DFT results

With DFT (r2SCAN), we obtain for La<sub>2</sub>Zn<sub>2</sub>Zr<sub>3</sub> (space group R3m, #160) a Bader volume averaged over La sites of 25.1 Å3, a Bader volume averaged over Zr sites of 24.6 Å3 and a Bader volume averaged over Zn sites of 24.6 Å3. Calculations on AlGaS<sub>2</sub>Se<sub>2</sub>Sr (space group Ama2, #40) with MVS yield an average electron effective mass of 0.56 m_e. With DFT (r2SCAN), we obtain for Cl<sub>6</sub>Li<sub>4</sub>Zn (space group Cc, #9) an average electron effective mass of 0.50 m_e. Calculations on HfNZr<sub>2</sub> (space group C2, #5) with DFT (PBEsol) yield a polycrystalline P-wave velocity of 5.220 km s⁻¹, a transverse sound velocity v<sub>t</sub> of the polycrystalline aggregate of 2.803 km s⁻¹ and a Debye characteristic temperature from elastic data of 358.9 K. Calculations on Ir2Al3 (space group P-3m1) with DFT (r2SCAN) yield a worst-axis resistivity scaling figure of merit ρ<sub>0</sub> × λ of 13.0 ×10⁻¹⁶ Ω m². Calculations on α-PdSn<sub>2</sub> with DFT (r2SCAN) yield a 400–700 nm absorption cross section per volume of a sphere in water in the small-particle limit of 11 μm²/μm³ and a 700–1350 nm absorption cross section per volume of a sphere in water in the small-particle limit of 4.1 μm²/μm³. With DFT (r2SCAN), we obtain for Sr(BF4)(PF6) (space group P-62m) an atomic volume of 13.1 Å3/atom. With r2SCAN+U+rVV10, we obtain for NiAuI4 (space group C2/m) a calculated band gap with SOC of 0.00 eV.